Ru₅Ta₆Ti (space group Cmmm) by r2SCAN → imaginary part of the interband dielectric function at 3 eV 21, imaginary part of the interband dielectric function at 5 eV 15
K2PdI2Br2 (space group Pmm2) by r2SCAN+rVV10 → hole mass along the a-axis 0.77 m_e, hole effective mass along b 4.5 m_e, hole effective mass along the c axis 8.3 m_e
FeY₂B (space group R3m) by r2SCAN+rVV10 → unscreened Drude ħω_p 2.51 eV, smallest principal Drude plasma energy ħω_p 1.64 eV, ħω of the lowest plasmon 7.35 eV, LSPR quality factor −ε′/ε″ (λ = 633 nm) 0.06, opaque-surface solar absorptance α_sol 43 %, luminous transmittance of a 10 nm thick film 26 %
a-Nb₂O₅, tungsten incorporated on the niobium site, averaged over sites by HSE06 (remark: this method missed its lab check; a learned potential made the glass) → vertical transition level (0 → +1) relative to the valence band maximum 2.92 eV, E_CBM − ε_vert(0→+1) 1.41 eV
apatite-type V₃Ba₅O₁₂F, oxygen-site vacancy, Wyckoff 12i, x = 0.09, y = 0.35, z = 0.58, growth conditions giving the defect its lowest formation energy by r2SCAN with HSE06 band edges (remark: further charges may be stable) → formation energy at the VBM for charge state +2 -5.69 eV, formation energy at the VBM for charge state +1 -2.85 eV, formation energy at the VBM for charge state 0 0.63 eV, formation energy at the VBM for charge state -2 12.17 eV
cubic LaAlO₃(110) on top of NiSi₂(110) by r2SCAN+rVV10 (remark: an idealized interface; this method failed its lab check) → inverse interface capacitance 1/Ci (ions frozen) -0.2 m²/F, additional equivalent oxide thickness (EOT) with clamped ions -0.1 Å
AmHP₄O₁₂ (space group P-1) by r2SCAN → saturation magnetic polarisation Js 0.30 T
TiHf₂SiO₈ (space group Cmm2), (001)-plane biaxial strain: -3%, cell clamped out of plane by LDA → electron effective mass m* 1.47 m_e